Computed values

r2SCAN+rVV10 run on Pd5GaI2 (space group I4/mmm) finished: unit cell volume = 326.7 Å³, number of formula units Z = 2, volume per atom = 20.42 Å³